Calculations on Ta₂IrCo₃Ni₂ [Cmmm] with hybrid DFT (HSE06) yield a magnetic moment of 0.24 μB per atom. With DFT-PBEsol, we obtain for NiRe₂O₈ [P3̄m1] ((0001) plane strained biaxially by +3%) a magnetic moment of 0.18 μB per atom. Calculations on Co₂Pt₃Ni₄ [C2/m] with HISS yield a magnetic moment of 1.01 μB per atom. Calculations on La₂Y₂CBi₂ [I4/mmm] with r2SCAN+rVV10 yield a magnetic moment of 0.16 μB per atom.